Computed values

Within revTPSS, wolframite-type MgWO4 is found to have a cell volume V (Z = 2) of 132.5 Å³. NaHfF5 (Fmm2) was studied in HSE06, where its conventional cell volume equals 416.1 Å³ and its number of atoms in the cell equals 28. LaAcSn6 (P4/mmm) was studied in r2SCAN, where its volume of the unit cell equals 229.2 Å³ and its number of formula units Z equals 1. LuGaYN3 (Imm2) was studied in PET-OMat-S (machine-learned potential), where its cell volume V (12 atoms) equals 154.0 Å³ and its volume per atom equals 12.84 Å³. Within MS2, cubic Li3Sb is found to have a volume of the conventional unit cell (Z = 4) of 275.4 Å³. BaZn2MgSi2O8 (P-3) was studied in SevenNet-l3i5 (machine-learned potential), where its unit cell volume (14 atoms) equals 169.7 Å³. Within r2SCAN, VH4O2I2 (C2/m) is found to have a cell volume (18 atoms) of 347.6 Å³. Zr2Co (I4/mcm) was studied in HSEsol, where its unit cell volume equals 223.7 Å³ and its number of formula units Z equals 4. Pd3CuSn2 (Immm) was studied in r2SCAN, where its unit cell volume equals 204.8 Å³ and its number of formula units Z equals 2. Ba2BiO3I (C2/m) was studied in r2SCAN+rVV10, where its cell volume V equals 741.4 Å³ and its number of atoms in the cell equals 28. HfZrIn6 (I4mm) was studied in PET-MAD-S 1.6 (machine-learned potential), where its volume of the unit cell equals 352.8 Å³ and its number of atoms in the cell equals 16. Al2InSi3C3N3 (P31m) was studied in WC, where its unit cell volume (12 atoms) equals 133.3 Å³ and its volume per atom equals 11.10 Å³.